Computed values

With r2SCAN+rVV10, we obtain for La12Bi3PdSe8 in C2/m a unit cell volume of 1444 Å³ and a number of atoms in the cell of 48.
With rev-vdW-DF2, we obtain for orthorhombic ordered W$_{0.5}$Mo$_{0.5}$O$_3$ in Pmn2$_1$ a conventional cell volume (16 atoms) of 203.8 Å³.
Calculations on TaCo3Si5 in I-4m2 with GGA-PBEsol yield a volume of the conventional unit cell (18 atoms) of 239.6 Å³.
Calculations on rhombohedral ErNiAl$_4$Ge$_2$ in R$\bar{3}$m with DFT-LDA yield a cell volume V (hexagonal axes) of 419.5 Å³, a number of atoms in the cell of 24 and a volume per atom of 17.48 Å³.
Calculations on hexagonal CeAmCl$_6$ in P$\bar{6}$ with r2SCAN+U yield a cell volume V (8 atoms) of 207.0 Å³ and a volume per atom of 25.87 Å³.
Calculations on rhombohedral BaCa$_2$Ga$_2$Al$_2$ in R$\bar{3}$m with r²SCAN yield a unit cell volume (hexagonal axes) of 571.6 Å³ and a number of formula units Z of 3.
With r2SCAN+D4, we obtain for monoclinic As$_2$Te in P2/c a cell volume (6 atoms) of 182.8 Å³.
With r2SCAN+D4, we obtain for monoclinic Lu$_8$Hf$_3$Se$_{18}$ in C2/m a unit cell volume of 1556 Å³, a number of formula units Z of 2 and a volume per atom of 26.83 Å³.